{"compound": "Ba2GeSi3", "space_group": "Fmmm, #69", "method": "r2SCAN", "interband ε2 at 0.5 eV": 44, "interband ε2 at 0.75 eV": 41, "interband ε2 at 1 eV": 34, "interband ε2 at 1.25 eV": 21, "interband ε2 at 1.5 eV": 12, "interband ε2 at 2 eV": 8.4}